Q: What does r2SCAN give for Ni₃Co₅ [Cmmm, no. 65]?
A: The unit cell volume (Z = 2) is 170.2 Å³.

Q: What does SevenNet-l3i5 (machine-learned potential) give for BiSnAu₂ [P3m1, no. 156]?
A: The unit cell volume (Z = 4) is 403.8 Å³.

Task: estimate the SevenNet-0 (machine-learned potential) result for Co₃Cu₃O₈ [R-3m, no. 166].
Answer: cell volume (hexagonal axes) 429.4 Å³ and number of atoms in the cell 42

Q: What does HSE06 give for MoV₂Si₂ [P4/mbm, no. 127]?
A: The unit cell volume is 132.0 Å³ and the number of atoms in the cell is 10.

Task: estimate the LDA result for Al₃Cu₂Rh [P-3m1, no. 164].
Answer: unit-cell volume (Z = 1) 76.00 Å³

Q: What does r²SCAN+rVV10 give for SrY2Te4 [Cmcm]?
A: The unit-cell volume (Z = 4) is 956.8 Å³ and the volume per atom is 34.17 Å³.

Q: What does PET-OMAD-S (machine-learned potential) give for Bi₃In₄Sb [P-43m, no. 215]?
A: The volume of the conventional unit cell (Z = 1) is 296.5 Å³.

Q: What does r2SCAN give for In₃Au₃Ca [Pmmn, no. 59]?
A: The unit cell volume (Z = 2) is 320.2 Å³ and the volume per atom is 22.87 Å³.